{"formula": "CdBeF4", "sg": "I41/amd", "xc": "r2SCAN", "cell volume V (Z = 4) [Å³]": 282.7, "volume per atom [Å³]": 11.78}
{"formula": "Mo3RuCN3", "sg": "Pm", "xc": "optPBE-vdW", "unit-cell volume (Z = 1) [Å³]": 83.57}
{"formula": "HgMn2GeO6", "sg": "R3", "xc": "r2SCAN", "volume of the unit cell (hexagonal axes) [Å³]": 331.1, "number of atoms in the cell": 30}
{"formula": "Cs2SrZn2Se3S", "sg": "Cm", "xc": "PBEsol", "volume of the unit cell (Z = 2) [Å³]": 529.1}